Computed values

According to r2SCAN+U, monoclinic Cd2Mn3O8 (No. 12) has a mean Cd on-site force constant of 145 N/m, a mean Mn on-site force constant of 460 N/m and a mean O on-site force constant of 228 N/m. According to r2SCAN, cubic Y4FeGa12 (No. 229) has a mean Y on-site force constant of 130 N/m, a mean Fe on-site force constant of 136 N/m and a mean Ga on-site force constant of 83 N/m.